At the r²SCAN+rVV10 level, Ni4Bi2S [P-1] shows a unit cell volume of 961.5 Å³ and a number of atoms in the cell of 56. According to r2SCAN meta-GGA, B2 W$_{0.5}$Mo$_{0.5}$ has a unit cell volume (2 atoms) of 31.68 Å³. At the r2SCAN meta-GGA level, hexagonal tungsten mononitride [P$\bar{6}$m2] shows a unit cell volume of 20.36 Å³, a number of atoms in the cell of 2 and a volume per atom of 10.18 Å³. At the r2SCAN meta-GGA level, AlB$_6$PSb$_6$ [Imm2] shows a unit cell volume (28 atoms) of 516.6 Å³ and a volume per atom of 18.45 Å³.